Computed values

crystal & symmetry & case & theory & cubic anharmonic force as a percentage of the harmonic force at classical thermal displacements & four-phonon scattering as a percentage of all scattering of heat-carrying phonons & percentage of κ$_{lat}$ carried by phonon coherences \\
\hline
Y4Ga2O9 & P21/c & at 300 K & DFT-r2SCAN & 15 & 12 & 24 \\